We ran PET-OMat-S (machine-learned potential) on HfMoFe4 (P63mc) and found that its volume of the unit cell (Z = 2) is 155.9 Å³ and its volume per atom is 12.99 Å³. We ran DFT (PBEsol) on Ba2PtAgN (P4/mmm) and found that its volume of the unit cell is 124.2 Å³, its number of formula units Z is 1 and its volume per atom is 24.85 Å³. When Ir$_{9}$Hf$_{2}$Sc (P4/mmm) is calculated with r2SCAN meta-GGA, the cell volume is 182.8 Å³ and the number of formula units Z is 1. We ran r2SCAN meta-GGA on Ga$_{7}$AlP$_{4}$Bi$_{4}$ (R3m) and found that its conventional cell volume (hexagonal axes) is 1238 Å³, its number of formula units Z is 3 and its volume per atom is 25.79 Å³. When BiSrF$_{6}$ (Cmme) is calculated with r2SCAN meta-GGA, the cell volume is 479.7 Å³, the number of formula units Z is 4 and the volume per atom is 14.99 Å³. We ran MACE-MPA-0 (machine-learned potential) on ordered La$_{5}$Ge$_{1.5}$Si$_{1.5}$ (P$\bar{6}$2m) and found that its volume of the unit cell (16 atoms) is 469.3 Å³. When BeB$_{2}$C$_{2}$ (Cc) is calculated with r2SCAN meta-GGA, the unit-cell volume is 157.4 Å³ and the number of formula units Z is 4. We ran HISS on In$_{3}$Mg$_{2}$ (R$\bar{3}$m) and found that its unit cell volume (hexagonal axes) is 359.8 Å³ and its number of atoms in the cell is 15. When B2 nickel monoaluminide (Pm$\bar{3}$m) is calculated with PET-OMAD-S (machine-learned potential), the unit cell volume (Z = 1) is 23.47 Å³. We ran HSE06 hybrid DFT on Ga3Al3P4As2 (P3m1) and found that its unit-cell volume is 255.1 Å³, its number of formula units Z is 1 and its volume per atom is 21.26 Å³. We ran MACE-MPA-0 (machine-learned potential) on MnCu2Zn6 (C2/m) (remark: not the ground state) and found that its unit cell volume is 248.4 Å³, its number of formula units Z is 2 and its volume per atom is 13.80 Å³. When NaBeSO$_{5}$H (P2$_{1}$/c) is calculated with r2SCAN+rVV10, the unit-cell volume (36 atoms) is 397.8 Å³ and the volume per atom is 11.05 Å³. We ran PET-OMat-S (machine-learned potential) on ScIn2GaN4 (R-3m) and found that its cell volume (hexagonal axes, 24 atoms) is 284.7 Å³ and its volume per atom is 11.86 Å³. We ran r2SCAN+rVV10 on ordered Sn$_{0.5}$Ge$_{0.5}$HfBr$_{6}$ (C2/m) and found that its unit cell volume is 1007 Å³, its number of atoms in the cell is 32 and its volume per atom is 31.48 Å³. We ran r2SCAN+rVV10 on Ag3VS4 (Pmc21) and found that its unit-cell volume (Z = 4) is 694.4 Å³. When NiMgO$_{2}$ (I4$_{1}$/amd) is calculated with HSEsol (remark: not the ground state), the unit cell volume is 143.3 Å³, the number of atoms in the cell is 16 and the volume per atom is 8.959 Å³. When LiK$_{2}$Sb (F$\bar{4}$3m) is calculated with MACE-MPA-0 (machine-learned potential), the conventional cell volume (Z = 4) is 472.4 Å³. We ran MACE-MPA-0 (machine-learned potential) on KBiCrO3 (Imm2) (remark: doubtful: it relaxed to a cell whose proportions differ from the given one's by over 8%) and found that its volume of the conventional unit cell (12 atoms) is 186.1 Å³. When SrSe$_{7}$O$_{15}$ (Pc) is calculated with r2SCAN+rVV10, the volume of the conventional unit cell (46 atoms) is 690.5 Å³. When SnZn$_{3}$Ti$_{2}$ (Amm2) is calculated with r2SCAN meta-GGA, the volume of the conventional unit cell is 193.9 Å³ and the number of formula units Z is 2. When V$_{2}$GeC (P6$_{3}$/mmc) is calculated with vdW-DF2, the unit cell volume (Z = 2) is 102.2 Å³. When Mg$_{2}$SrP$_{2}$ (P$\bar{3}$m1) is calculated with AM05, the cell volume is 115.8 Å³ and the number of atoms in the cell is 5. When Al$_{6}$P$_{4}$SbAs (Cm) is calculated with PET-MAD-S 1.6+D3(BJ) (machine-learned potential), the unit cell volume (Z = 2) is 526.2 Å³ and the volume per atom is 21.92 Å³. When BaAgAsSe6 (R3) is calculated with r2SCAN+rVV10, the volume of the unit cell (hexagonal axes) is 845.4 Å³ and the number of atoms in the cell is 27.